DFT results

At the PBEsol+D3(BJ) level, delta-AuSn [P63/mmc] shows a DOS near E_F (about ±0.2 eV) of 0.320 states/eV per atom and a Fermi velocity averaged over the Fermi surface of 11.59 10⁵ m/s.